Simulation summary

We ran r²SCAN on monoclinic lanthanum tantalate (LaTaO4) in P2/c, #13 and found that its centre of the most intense infrared absorption band is 631 cm-1, its integrated IR intensity (strongest peak) is 1294 km/mol, its sum of IR intensities is 6341 km/mol and its largest ω_LO among the polar modes is 817 cm-1.